DFT results

According to HSE06, tetragonal MgO4Ru (I41/a, tetragonal) (remark: doubtful: it includes the strain energy of another functional's geometry) has a formation energy of -1.30 eV per atom. At the r²SCAN with the gap of HSE06, with independent particles level, orthorhombic Al2LaO6Y (Pmc21, orthorhombic) shows a highest principal long-wave refractive index of 1.96 and an energy of the single oscillator that stands for its dispersion of 11.4 eV. According to LDA, Sc substituting for Pd in pyrite-type PdN2 (Pa-3) (1 in 8) (remark: doubtful: it includes the strain energy of another functional's geometry) has a substitution energy of -3.94 eV. At the r²SCAN+U and HSE06 level, tetragonal BaO7Si2V (I4/m, tetragonal) shows a highest polar longitudinal frequency of 1179 cm-1. According to HSE06, the F–vacancy complex (FO–VSn) in rutile O2Sn (P42/mnm, tetragonal) (remark: the host may rearrange around F_O–v_Sn(0); F_O–v_Sn can rearrange into a lower defect) has a metastable transition level above valence band (0/-1) of 2.19 eV and a metastable transition level below conduction band (0/-1) of 0.65 eV. At the r²SCAN+rVV10 level, C24H32N6O2S4 (P-1) shows a calculated least direct gap of 2.06 eV. At the r²SCAN+rVV10 level, monoclinic Cl5CuPt (C2/c, monoclinic) shows a volume of 23.0 Å³ per atom. At the r²SCAN level, monoclinic As2GeS3Y6 (C2/m, monoclinic) shows a plasma frequency of 4.20 eV, a rms Fermi velocity of 7.88 ×10⁵ m/s, a resistivity times mean free path of 22.6 ×10⁻¹⁶ Ω m², a lowest plasma frequency of 4.17 eV, a highest plasma frequency of 4.26 eV and a resistivity times mean free path along best axis of 21.7 ×10⁻¹⁶ Ω m². According to r²SCAN, Mo2NiPt (Pmmn) has a states at the Fermi level of 0.78 per eV per atom. At the PBEsol level, monoclinic AsBe2P3Sn2 (C2, monoclinic) (under biaxial strain of +2.4% in the (001) plane, other dimensions fixed) (remark: doubtful) shows a mean electronic relative permittivity of 12.05 and a long-wavelength refractive index (mean over directions) of 3.471. At the r²SCAN+rVV10 level, monoclinic C6H11N3O3 (P21, monoclinic) shows a nearest neighbours (H–N) of 1.02 Å, a nearest neighbours (C–H) of 1.09 Å, a nearest neighbours (C–O) of 1.23 Å and a nearest neighbours (C–N) of 1.33 Å. According to r²SCAN, tetragonal HfRh2Yb (P4/mmm, tetragonal) has an electrons per atom (filled shells, Rh 4d) of 8.3 and a band centre from the Fermi level (filled shells, Rh 4d) of -2.93 eV. At the r²SCAN+rVV10 level, Cs2TiSe2S (P-1) shows a volume of 37.1 Å³ per atom. According to HSE06, tetragonal AsCu2NiS4 (I-42m, tetragonal) has a sizes of the largest moments within atomic spheres (Ni) of 0.91 μB. At the HSE06 level, Al on Si's site next to C on Si's site in beta-Si3N4 (P63/m) (remark: the host may rearrange around Al_Si–C_Si(+1); shallow levels aren't counted) shows a highest stable charge of 1 e. According to r²SCAN+rVV10, tetragonal SbTeTh (P4/nmm, tetragonal) has a bulk modulus of 76 GPa.